Simulation summary

crystal & symmetry & method & result \\
\hline
Li2S2O6·2H2O & Pnma & r2SCAN+rVV10 & electron effective mass m$_n$* (density of states) 5.0 m_e; effective conduction band density of states (300 K) 2.8e+20 per cm³; ΔE to next CB 0.00 eV; hole effective mass m$_p$* 13 m_e; hole DOS mass m$_{dh}$ 21 m_e; effective density of states for holes at T = 300 K 2.5e+21 per cm³ \\
WKRb$_2$Cl$_8$ & P$\bar{1}$ & r2SCAN+U+rVV10 & electron effective mass m$_n$* (density of states) 4.0 m_e; effective conduction band density of states (300 K) 2e+20 per cm³; energy of the next same-spin conduction band above the lowest conduction band 0.07 eV; energy of the opposite-spin conduction band minimum above the CBM 0.60 eV; hole effective mass m$_p$* 6.7 m_e; hole DOS mass m$_{dh}$ 5.9 m_e \\
MgLiBr$_3$ & C2/m & r2SCAN+rVV10 & electron effective mass m$_n$* (density of states) 0.33 m_e; effective conduction band density of states (300 K) 4.9e+18 per cm³; ΔE to next CB 1.09 eV; hole effective mass m$_p$* 1.7 m_e; hole DOS mass m$_{dh}$ 5.1 m_e; effective density of states for holes at T = 300 K 2.9e+20 per cm³ \\
MnVO3 & P-1 & r2SCAN+U & electron effective mass m$_n$* (density of states) 13 m_e; effective conduction band density of states (300 K) 1.2e+21 per cm³; energy of the next same-spin conduction band above the lowest conduction band 0.01 eV; hole effective mass m$_p$* 11 m_e; hole DOS mass m$_{dh}$ 14 m_e; effective density of states for holes at T = 300 K 1.3e+21 per cm³ \\